First-principles data

Formula; Space group; Functional; Remark; Result
Li7Mg4Rh11Ga22; C2/m; BEEF-vdW; -; net moment per formula unit 0.00 μB
MnZnSi; P4/nmm; r2SCAN+SOC; not the ground state; total spin moment 2.22 μB per formula unit
Bi7 O28 Si8 W1; P1; DFT-r2SCAN; the magnetic order is undecided; magnetic moment per formula unit 3.00 μB
Np1 O5 Sr1 Zn1; C2/c; DFT-r2SCAN; -; magnetic moment 0.00 μB/formula unit
Sc6Se5; P-3m1; DFT-r2SCAN; the magnetic order is undecided; net magnetic moment per formula unit 0.00 μB
Ag1 Au1 K2 S2; C2/m; r2SCANh; -; net moment per formula unit 0.00 μB
Ba2 F1 P1; C2/c; DFT-r2SCAN; -; net magnetic moment 0.00 μB per formula unit
Ge1 Si1 Zr3; Cmmm; DFT-r2SCAN; -; total magnetic moment 0.00 μB per formula unit
Sr3Lu(BO3)3; Cmc21; DFT-HSE06; -; net magnetic moment 0.00 μB per formula unit
B2 Dy1 Os1; Pnma; DFT-PBE; 4f moments left out; total spin moment 0.00 μB/formula unit
Mn1 Se1; Amm2; DFT-r2SCAN; -; total spin moment per formula unit 0.00 μB
Ag5 Ca1 In7; Imm2; DFT-r2SCAN; -; magnetic moment per formula unit 0.00 μB
Co3 Ir1; P2/m; DFT-r2SCAN; -; total spin moment 5.98 μB per formula unit
Fe1 O4 V1; P2_1/c; r2SCAN+U; -; net moment 0.00 μB/formula unit
KInBr2; R-3m; r2SCAN+rVV10; -; total spin moment 0.00 μB per formula unit
H3 N7 O2 Si7; P1; DFT-PBEsol; -; total magnetic moment per formula unit 0.00 μB